CaRhSiN (space group P4/nmm)
functional: PET-OMAD-S (machine-learned potential)
remark: without LO-TO splitting
highest zone-center phonon frequency: 977 cm⁻¹